Computed values

Cu3Au8Al2 (C2/m) by r2SCAN meta-GGA -> bare plasma frequency ωpl 4.70 eV, Fermi velocity vF (rms) 6.52 ×10⁵ m/s, ρ0λ product 15.8 ×10⁻¹⁶ Ω m², minimum plasma frequency 4.29 eV, maximum plasma energy ħω_p 5.17 eV, best-axis ρλ 12.9 ×10⁻¹⁶ Ω m²
Bi2AsS (R-3m) by r²SCAN+rVV10 -> bare plasma frequency ωpl 6.72 eV, Fermi velocity vF (rms) 9.95 ×10⁵ m/s, ρ0λ product 11.6 ×10⁻¹⁶ Ω m², minimum plasma frequency 5.80 eV, maximum plasma energy ħω_p 8.26 eV, best-axis ρλ 8.13 ×10⁻¹⁶ Ω m²